Calculated properties

Calculations on the rhombohedral Sb(011̄5)/monoclinic V₂O₅(001) interface with r2SCAN+rVV10 (remark: this method failed a lab check: work of separation) yield a separation work of 0.466 J/m2.
Calculations on the cubic CdSe(110)/chalcopyrite CuAlTe₂(110) interface, lattice match 4 with r2SCAN+rVV10 yield a separation work of 0.28 J/m2, a d_min across the interface of 2.44 Å and an interfacial dipole shift of 0.09 eV.
Calculations on Pnma LaInO3(110) on P63/mmc MoSe2(0001) with r2SCAN+rVV10 yield a separation work of 0.36 J/m2, a minimum atom–atom distance between film and substrate of 3.17 Å and an interface dipole potential step ΔV of -0.30 eV.
With r2SCAN+rVV10, we obtain for the cubic HfC(100)/cubic ZrC(100) interface a separation work of 4.18 J/m2, a minimum atom–atom distance between film and substrate of 2.32 Å and a Φ(HfC) − Φ(ZrC) of 0.164 eV.
Calculations on Pnma LaScO3(001) on Pm-3m SrZrO3(110) with r2SCAN+rVV10 yield a separation work of 3.14 J/m2 and a minimum atom–atom distance between film and substrate of 2.07 Å.
Calculations on the hexagonal VP(101̄0)/hexagonal Ru(101̄0) interface, lattice match 2 with r2SCAN+rVV10 yield a separation work of 4.33 J/m2, a minimum atom–atom distance between film and substrate of 2.21 Å and a Φ(VP) − Φ(Ru) of -0.0187 eV.
With r2SCAN+rVV10, we obtain for F-43m NiMnSb(111) on Cmcm ZrTe5(010) a separation work of 1.50 J/m2, a minimum atom–atom distance between film and substrate of 2.50 Å and a Φ(NiMnSb) − Φ(ZrTe₅) of -0.40 eV.
With r2SCAN+rVV10, we obtain for the SiO₂(001) (P4₃2₁2)/zinc-blende BN(110) interface a separation work of 2.38 J/m2, a minimum atom–atom distance between film and substrate of 1.41 Å and an interface dipole potential step ΔV of 2.23 eV.
Calculations on the bct In(101)/hexagonal Ru₂B₃(101̄2) interface, lattice match 4 with r2SCAN+rVV10 yield a separation work of 2.41 J/m2, a minimum atom–atom distance between film and substrate of 2.41 Å and a Φ(In) − Φ(Ru₂B₃) of -1.03 eV.
With r2SCAN+rVV10, we obtain for the Mo(110)/Ta₂O₅(111) interface (remark: this method failed a lab check: a work of adhesion's change between two substrates) an ideal work of separation (W_sep) of 1.88 J/m2, a work of adhesion Wad (at most 2γ_metal) of 1.88 J/m2 and an equilibrium contact angle of 116 degrees.
Calculations on the bcc Cs(111)/trigonal SrGeTeO₆(112̄2) interface with r2SCAN+rVV10 (remark: this method failed a lab check: work of separation) yield a separation work of 1.60 J/m2.
Calculations on the rutile-type RuO₂(101)/tetragonal Ag₄SiO₄(110) interface with r2SCAN+rVV10 (remark: this method failed a lab check: work of separation) yield a separation work of 1.15 J/m2.
With r2SCAN+rVV10, we obtain for R-3m RbNdS2(0001) on P63mc CdSe(10-10) a separation work of 0.255 J/m2, a minimum atom–atom distance between film and substrate of 3.62 Å and an interface dipole potential step ΔV of -2.20 eV.
With r2SCAN+rVV10, we obtain for the hexagonal MoS₂(0001)/cubic NaCl(100) interface a separation work of 0.237 J/m2, a minimum atom–atom distance between film and substrate of 3.53 Å and an interface dipole potential step ΔV of 0.0941 eV.
Calculations on the cubic InSb(110)/monoclinic Pb₂O₃(100) interface with r2SCAN+rVV10 yield a separation work of 0.50 J/m2, a minimum atom–atom distance between film and substrate of 1.97 Å and an interface dipole potential step ΔV of 0.33 eV.
With r2SCAN+rVV10, we obtain for the monoclinic LaNbO₄(010)/orthorhombic HfGeTe₄(010) interface a separation work of 0.27 J/m2, a minimum atom–atom distance between film and substrate of 3.16 Å and an interface dipole potential step ΔV of 0.25 eV.
Calculations on the trigonal SrMg₂Bi₂(0001)/tetragonal PrOCl(001) interface with r2SCAN+rVV10 yield a separation work of 0.395 J/m2, a minimum atom–atom distance between film and substrate of 2.57 Å and an interface dipole potential step ΔV of 0.418 eV.
Calculations on Cmcm CrB(111) on Pmc21 AlGaN2(010) [wurtzite (10-10)] with r2SCAN+rVV10 (remark: this method failed a lab check: work of separation) yield a separation work of 2.29 J/m2.
With r2SCAN+rVV10, we obtain for P63/mmc MoTe2(0001) on I41/a ZrGeO4(112) a separation work of 0.451 J/m2, a minimum atom–atom distance between film and substrate of 3.11 Å and an interface dipole potential step ΔV of -0.440 eV.
Calculations on the Re(0001)/GaN(101̄0) interface with r2SCAN+rVV10 (remark: this method failed its lab check) yield an ideal work of separation (W_sep) of 2.46 J/m2, a work of adhesion Wad (at most 2γ_metal) of 2.46 J/m2 and an equilibrium contact angle of 104 degrees.
Calculations on the orthorhombic K₂S₃(110)/trigonal Hf₂N₂S(0001) interface with r2SCAN+rVV10 yield a separation work of 0.54 J/m2, a minimum atom–atom distance between film and substrate of 2.61 Å and an interface dipole potential step ΔV of -1.61 eV.
Calculations on the cubic CeO₂(110)/monoclinic Cu₂SnS₃(010) interface with r2SCAN+rVV10 yield a separation work of 1.46 J/m2, a minimum atom–atom distance between film and substrate of 1.96 Å and an interface dipole potential step ΔV of -1.74 eV.
Calculations on the cubic ZrO₂(110)/rhombohedral InBO₃(101̄1) interface with r2SCAN+rVV10 yield a separation work of 1.73 J/m2, a minimum atom–atom distance between film and substrate of 2.03 Å and an interface dipole potential step ΔV of 0.0514 eV.
Calculations on P63/mmc Mo2GaC(0001) on C2/m MnPS3(001) with r2SCAN+rVV10 (remark: this method failed a lab check: work of separation) yield a separation work of 2.44 J/m2.